## Li2WSiN4 (space group I-4)
DFT-r2SCAN results
mean Bader charge (Li): 0.89 e
mean Bader charge (W): 2.53 e
mean Bader charge (Si): 3.17 e
mean Bader charge (N): -1.87 e

## MgCu2-type SrPt2
DFT-r2SCAN results
mean Bader charge (Sr): 1.38 e
mean Bader charge (Pt): -0.69 e

## Mg3TiZn8 (space group P3m1)
DFT-r2SCAN results
mean Bader charge (Mg): 1.56 e
mean Bader charge (Ti): 1.06 e
mean Bader charge (Zn): -0.72 e

## BaNbS3 (space group Pm-3m)
DFT-r2SCAN results
mean Bader charge (Ba): 1.56 e
mean Bader charge (Nb): 1.91 e
mean Bader charge (S): -1.16 e

## Pd2Al13 (space group P-1)
DFT-r2SCAN results
mean Bader charge (Pd): -2.04 e
mean Bader charge (Al): 0.31 e

## Y6MnGa2 (space group P-62m)
DFT-r2SCAN results
mean Bader charge (Y): 1.21 e
mean Bader charge (Mn): -2.72 e
mean Bader charge (Ga): -2.26 e

## LaPdSb3 (space group Pbcm)
r2SCAN+rVV10 results
mean Bader charge (La): 1.51 e
mean Bader charge (Pd): -0.55 e
mean Bader charge (Sb): -0.32 e

## Ag2PO4 (space group Fddd)
DFT-r2SCAN results
mean Bader charge (Ag): 0.91 e
mean Bader charge (P): 3.84 e
mean Bader charge (O): -1.42 e